First-principles data

Formula	Symmetry	Method	Result
Pt2TeSe4	P31m	r2SCAN+rVV10	net moment per formula unit 0.00 μB
Bi4OTe3IF3	R-3m	r2SCAN+rVV10	total magnetic moment 0.00 μB/formula unit
HfV2O4	Imma	MN12-SX	magnetic moment 0.00 μB/formula unit
CrY2Tl3S6	C2/m	r²SCAN	net magnetic moment per formula unit 0.00 μB